## CdZn4S5 (I-4m2)
PET-MAD-S 1.6 (machine-learned potential) results
unit cell volume: 412.6 Å³
number of formula units Z: 2

## ZrNbSn2S4Se4 (P3m1)
rev-vdW-DF2 results
unit cell volume: 284.7 Å³
number of atoms in the cell: 12
volume per atom: 23.72 Å³

## InCl (P63/mmc)
r2SCAN+rVV10 results
unit cell volume (Z = 2): 155.0 Å³

## scheelite-type calcium molybdenum oxide
LDA results
unit cell volume (Z = 4): 290.8 Å³

## cubic SrTiO3 (Pm-3m)
TPSS results
unit cell volume: 60.67 Å³
number of atoms in the cell: 5

## Sc2Ga (P63/mmc)
r²SCAN results
unit cell volume: 122.0 Å³
number of formula units Z: 2

## MgLi2SnS4 (P-42m)
SOGGA results
unit cell volume (8 atoms): 172.4 Å³

## ordered Cd0.25Zn0.75Se0.25Te0.75 (Amm2)
r²SCAN results
unit cell volume (16 atoms): 459.3 Å³

## U8P3S4 (R-3m)
r²SCAN results
unit cell volume (hexagonal axes): 1068 Å³
number of formula units Z: 3

## NbRu3 (Pmm2)
r²SCAN results
unit cell volume: 58.12 Å³
number of formula units Z: 1
volume per atom: 14.53 Å³

## Zn3Cd3Se2Te4 (P3m1)
PET-MAD-S 1.6 (machine-learned potential) results
unit cell volume: 357.2 Å³
number of atoms in the cell: 12

## Ag2CoIrTe4 (P2/m)
r²SCAN results
unit cell volume (8 atoms): 211.4 Å³
volume per atom: 26.43 Å³

## KTaO2 (R-3m)
r2SCAN+rVV10 results
unit cell volume (hexagonal axes): 299.0 Å³
number of formula units Z: 6

## Mg4HgPbSe4Te2 (Cm)
PBEsol results
unit cell volume (24 atoms): 726.3 Å³

## CI6Cl3 (Cm)
r2SCAN+D4 results
unit cell volume: 1503 Å³
number of atoms in the cell: 40

## normal spinel Mg2SnO4 (Fd-3m)
PBEsol results
unit cell volume: 631.7 Å³
number of atoms in the cell: 56
volume per atom: 11.28 Å³